crystal  symmetry  system  method  minimum Γ-point optical mode frequency with the HSE06 hybrid functional (imaginary modes negative) [cm⁻¹]  highest Γ-point phonon frequency without LO-TO splitting (HSE06) [cm⁻¹]  wavenumber of the softest cell-doubling phonon with the HSE06 hybrid functional (negative when imaginary) [cm⁻¹]  wavenumber of the largest imaginary mode at the HSE06 level (written as negative, 0 if absent) [cm⁻¹]  highest phonon wavenumber from the HSE06 hybrid functional [cm⁻¹]  mean phonon wavenumber at the HSE06 level [cm⁻¹]
lithium neptunium oxide Li5NpO6  No. 12  element: Np  harmonic phonons in HSE06 (as a correction to r²SCAN's)  129  766  67  0  786  348